Computed values

Sn₄CuNi (No. 123), In replacing Sn, 1/16 substitution
functional: PET-OMat-S (machine-learned potential)
substitution energy E_sub: -0.08 eV